Compound & Space group & Case & Method & Remark & Result \\
\hline
W0.233Mo0.767C & P-6m2 & random alloy & r2SCAN & - & average nearest-neighbor distance d(W–C) 2.19 angstrom; average nearest-neighbor distance d(Mo–C) 2.20 angstrom \\
Tl$_{2}$Dy$_{2}$NpS$_{6}$ & #12 & - & r2SCAN+rVV10 & 4f levels left out & energy above the convex hull 26 meV atom⁻¹; density ρ 6.31 g/cm³; total magnetic moment μ$_{tot}$ excluding 4f electrons 0.00 μB per formula unit; formation energy per atom including spin-orbit coupling -1.715 eV per atom \\
YHf2Co2 & I4/mmm & - & r2SCAN & - & volume 19.0 Å³/atom \\
LiClO$_{4}$·H$_{2}$O & #15 & - & r2SCAN & - & modulus of elasticity in shear 17.6 GPa; elastic modulus (E) 43.9 GPa; Poisson's ratio ν 0.25; density ρ 2.28 g/cm³; bulk modulus (K) 28.7 GPa; Ranganathan–Ostoja-Starzewski anisotropy index 0.13 \\
NiCu$_{2}$Al$_{4}$ & #65 & - & HSEsol & - & min. optical phonon freq. at Γ (imag. as negative) 104.5 1/cm \\
Cs2AgCrBr6 & Fm-3m & - & r2SCAN+U+rVV10 & - & energy above the convex hull 3 meV atom⁻¹; density ρ 4.93 g/cm³ \\
Sc3GaTe6 & Cmc21 & Ga on Te's site, site 4a at 0 0.46 0.8, in the growth that favours it most & r2SCAN+rVV10 with HSE06 band edges & further charges may be stable & formation energy in the +3 charge state with the Fermi level at the valence band maximum 1.35 eV; formation energy in the +2 charge state with the Fermi level at the valence band maximum 1.57 eV; formation energy in the +1 charge state with the Fermi level at the valence band maximum 1.65 eV; formation energy in the 0 charge state with the Fermi level at the valence band maximum 2.43 eV; formation energy in the -1 charge state with the Fermi level at the valence band maximum 3.27 eV \\
La$_{2}$SiO$_{5}$(100) [P2$_{1}$/c] covered by YF$_{3}$(101) [Pnma] & - & - & r2SCAN+rVV10 with HSE06 band edges & - & valence band offset (YF$_{3}$ relative to La$_{2}$SiO$_{5}$) -3.31 eV; conduction band offset (YF$_{3}$ relative to La$_{2}$SiO$_{5}$) 0.76 eV \\
ZrTaOs & Imma & - & r2SCAN & - & D(E$_{F}$) with spin-orbit interaction 0.70 per eV per atom; cohesive energy per atom with spin-orbit coupling (SOC) 7.43 eV per atom \\
ZnAl$_{4}$As$_{4}$S & #160 & +1.6% isotropic strain within the (0001) plane & HISS & - & computed energy band gap 2.51 eV \\
Cu$_3$ErBa$_2$O$_6$ & P4/mmm, tetragonal & - & HSE06 & 4f moments left out & highest Cu on-site moment magnitude within atom-centered spheres 0.67 Bohr magnetons \\
defect chalcopyrite ZnAl$_{2}$Te$_{4}$ & - & H interstitial & HSE06 & - & ε(+/-) − E$_{v}$ 1.13 eV; E$_{c}$ − ε(+/-) 1.31 eV \\
PbSn$_{3}$Se$_{4}$ & #221 & - & r2SCAN+rVV10 & - & modulus of elasticity in shear 32 GPa; elastic modulus (E) 80 GPa \\
CuAu-ordered Ga$_{2}$AsP & #115 & holes & PBEsol on HSE06 bands + SOC & - & a-axis conductivity mass at 300 K 0.43 m₀; c-axis conductivity mass at 300 K 0.46 m₀ \\
KPbNpCl$_{6}$ & #163 & - & HSE06 & - & computed direct band gap 3.81 eV \\
MgAg$_{2}$Ga$_{5}$ & #55 & - & r2SCAN & - & R(450 nm) 80 %; R(550 nm) 80 %; R(633 nm) 80 %; R(650 nm) 80 % \\
Pb$_{4}$Zr$_{3}$TiO$_{12}$ & #6 & - & r2SCAN & - & largest thickness-shear coupling k² 52.2 %; highest e$_{31}$,f under substrate clamping 6.47 C/m2; maximum thin-film energy harvesting figure of merit 57.4 GPa \\
NaBr$_{2}$F$_{8}$ & #97 & - & r2SCAN & - & formation energy per atom -1.28 eV per atom \\
GeVO(PO$_{4}$) & #2 & - & r2SCAN+U and HSE06 & - & highest polar LO phonon frequency 1189 1/cm \\
Sr$_{8}$BiSb$_{5}$ & #82 & - & r2SCAN+rVV10 & - & elastic tensor component C$_{11}$ 71.0 GPa; elastic tensor component C$_{12}$ 17.7 GPa; elastic tensor component C$_{13}$ 17.5 GPa; elastic tensor component C$_{33}$ 73.8 GPa; elastic tensor component C$_{44}$ 14.4 GPa; elastic tensor component C$_{66}$ 12.7 GPa \\
Cs$_{2}$HgO$_{2}$(101) [I4/mmm] covered by YNbO$_{4}$(22$\bar{1}$) [C2/c] & - & - & r2SCAN+rVV10 with HSE06 band edges & - & valence band offset (YNbO$_{4}$ relative to Cs$_{2}$HgO$_{2}$) -1.60 eV; conduction band offset (YNbO$_{4}$ relative to Cs$_{2}$HgO$_{2}$) 0.179 eV \\
Ag$_{5}$MnCl$_{12}$ & #12 & - & r2SCAN+rVV10 & - & computed energy gap for the semiconducting spin direction 1.24 eV \\
YTi3N4 & P63/mmc & - & MACE-MPA-0 (machine-learned potential) & - & VRH shear modulus G 151.3 GPa; polycrystalline Young's modulus (Hill) 374.1 GPa; elastic tensor component C$_{11}$ 424.4 GPa; elastic tensor component C$_{12}$ 132.4 GPa; elastic tensor component C$_{13}$ 140.3 GPa; elastic tensor component C$_{33}$ 451.8 GPa \\
AgVAs$_{2}$Se$_{6}$ & #1 & - & r2SCAN+rVV10 & - & interlayer slip barrier per unit area 1.65 meV/Å^2 \\
LaY$_{2}$Mg & #71 & - & r2SCAN & - & bulk elastic modulus 36 GPa \\
CeCoH6 & R-3m & - & r2SCAN & - & electron density-of-states effective mass 1.5 m₀; N$_{c}$ at 300 K 4.4e+19 per cm³; energy distance to the next-lowest conduction band with the same spin orientation 0.39 eV; E$_{CBM}$(opposite spin) − E$_{CBM}$ 0.09 eV; valence-band hole effective mass 33 m₀; hole density-of-states effective mass 19 m₀ \\
RbNdSe$_{2}$ & #166 & temp. 300 K & r2SCAN+rVV10 & - & wavenumber below which vibrational modes carry 50% of the heat current 53 1/cm; wavenumber below which vibrational modes carry 90% of the heat current 107 1/cm \\
SrHgSi & P63/mmc & +2.4% uniaxial strain along [0001], other dimensions held & LDA & - & min. optical phonon freq. at Γ (imag. as negative) 42.65 1/cm \\
PbTiO$_{3}$/KTa$_{x}$Nb$_{1-x}$O$_{3}$ (x = 0.5) heterostructure (substrate: KTa$_{0.5}$Nb$_{0.5}$O$_{3}$(001)) & - & - & a dielectric-dependent hybrid + SOC & - & valence band offset (PbTiO$_{3}$ relative to KTa$_{0.5}$Nb$_{0.5}$O$_{3}$) 1.127 eV; computed band gap E$_{g}$ of PbTiO$_{3}$ 2.364 eV; computed band gap E$_{g}$ of KTa$_{0.5}$Nb$_{0.5}$O$_{3}$ 3.288 eV \\
PbFeCr$_{2}$F$_{8}$ & #2 & - & r2SCAN+U & - & energy above the convex hull 93 meV atom⁻¹; density ρ 5.13 g/cm³; formation energy per atom including spin-orbit coupling -2.561 eV per atom \\
La$_{2}$OSeF$_{2}$ & #166 & - & r2SCAN & - & energy above the convex hull 16 meV atom⁻¹; crystal binding energy relative to isolated atoms 6.26 eV per atom; density ρ 6.14 g/cm³ \\
Fe$_{2}$RhPd & #123 & - & r2SCAN & - & iron 3d density of states at the Fermi energy per eV per iron atom 0.68; rhodium 4d density of states at the Fermi energy per eV per rhodium atom 0.23; palladium 4d density of states at the Fermi energy per eV per palladium atom 0.13 \\